Simulation summary

LaBi₂O₄I (space group P4/mmm, no. 123) by r2SCAN with spin–orbit coupling => valence-band spin splitting 0.00 meV, k-linear spin-splitting coefficient of the valence band 0.00 eV Å, conduction-band spin splitting Δc 0.00 meV, CB spin-splitting coefficient α 0.00 eV Å
C₁₆H₁₈O₈Zn (space group C2, no. 5) by r2SCAN with spin–orbit coupling => valence-band spin splitting 0.00 meV, conduction-band spin splitting Δc 0.00 meV